According to LAK, orthorhombic TmAu₃ in Pmmn has a conventional cell volume of 166.0 Å³ and a number of atoms in the cell of 8.

At the GGA-PBEsol level, trigonal K₃NaTe₂O₈ in P-3m1 shows a volume of the conventional unit cell of 244.6 Å³ and a number of atoms in the cell of 14.

According to r²SCAN, NaMgIr4 in F-43m has a cell volume V of 397.7 Å³ and a number of atoms in the cell of 24.

At the GGA-PBEsol level, rock-salt vanadium carbide in Fm-3m shows a volume of the unit cell of 69.77 Å³ and a number of formula units Z of 4.

According to MACE-MPA-0 (machine-learned potential), orthorhombic MgAg₂GeSe₄ in Fmm2 has a volume of the unit cell (Z = 4) of 858.5 Å³ and a volume per atom of 26.83 Å³.

According to GGA-PBEsol, Heusler TiRu₂Al in Fm-3m has a unit cell volume of 218.8 Å³ and a number of formula units Z of 4.

According to r²SCAN, orthorhombic La₂Pd₅Zn₃ in Ibam has a cell volume (40 atoms) of 758.4 Å³.

According to GGA-PBEsol, tetragonal YLuP₂O₈ in I-4m2 has a conventional cell volume of 279.7 Å³, a number of atoms in the cell of 24 and a volume per atom of 11.65 Å³.

At the r²SCAN level, tetragonal Pd₅Ga₂Sn in I4/mcm shows a unit cell volume (32 atoms) of 498.9 Å³ and a volume per atom of 15.59 Å³.

According to GGA-PBEsol, ZnGeN2 in R-3m has a conventional cell volume (hexagonal axes, Z = 3) of 114.1 Å³ and a volume per atom of 9.508 Å³.

According to r²SCAN, cubic TiIrZn₂ in Fm-3m has a volume of the conventional unit cell of 223.0 Å³, a number of formula units Z of 4 and a volume per atom of 13.94 Å³.

At the DFT-LDA level, orthorhombic HfSi₂O₆ in C222 shows a unit cell volume of 296.5 Å³ and a number of atoms in the cell of 18.